{"formula": "CuInGeSe4", "sg": "I-4", "xc": "r2SCAN+rVV10", "net magnetic moment [μB per formula unit]": 0.00}
{"formula": "Mo3TlS3", "sg": "P6_3/m", "xc": "r2SCAN+rVV10", "magnetic moment [μB per formula unit]": 0.00}
{"formula": "Ru2DyP2", "sg": "I4/mmm", "xc": "HSE06 hybrid DFT", "remark": "other calculations of this phase find no net moment", "magnetic moment [μB per formula unit]": 5.02}
{"formula": "LaCoGe", "sg": "P4/nmm", "xc": "r2SCAN+rVV10", "total magnetic moment [μB per formula unit]": 0.00}
{"formula": "CeTeCl", "sg": "P4/nmm", "xc": "PBEsol+U", "remark": "other calculations of this phase find no net moment", "total magnetic moment [μB per formula unit]": 1.00}
{"formula": "La2CrO6", "sg": "C2/c", "xc": "DFT (PBE)", "total magnetic moment [μB/formula unit]": 0.00}
{"formula": "Al2YLaO6", "sg": "R32", "xc": "r2SCAN meta-GGA", "total spin moment [μB per formula unit]": 0.00}
{"formula": "Sc4NaSe5", "sg": "I4/m", "xc": "r2SCAN+rVV10", "total spin moment [μB per formula unit]": 0.00}
{"formula": "Hf3Mn2Ir", "sg": "P4/mmm", "xc": "DFT (PBEsol)", "magnetic moment [μB per formula unit]": 0.54}
{"formula": "CaCNi3", "sg": "Pm-3m", "xc": "r2SCAN+rVV10", "remark": "another spin order may be lower", "M_tot per f.u. [Bohr magnetons]": 1.81}
{"formula": "V2MnIr3", "sg": "Cmmm", "xc": "r2SCAN meta-GGA", "magnetic moment per formula unit [μB]": 1.28}
{"formula": "Hg2PbI6", "sg": "C2/c", "xc": "r2SCAN+rVV10", "total magnetic moment [μB/formula unit]": 0.00}
{"formula": "MoFeCuMg", "sg": "P4mm", "xc": "DFT (PBEsol)", "remark": "another spin order may be lower", "net moment per formula unit [μB]": 2.33}
{"formula": "RhTe6Cl3", "sg": "R-3c", "xc": "r2SCAN+rVV10", "magnetic moment [μB per formula unit]": 0.00}
{"formula": "UMnSr2O6", "sg": "P2_1/c", "xc": "r2SCAN meta-GGA", "remark": "the magnetic order is undecided", "total magnetic moment [μB/formula unit]": 5.0}
{"formula": "NbO2", "sg": "P-4", "xc": "r2SCANh", "total magnetic moment [μB per formula unit]": 0.00}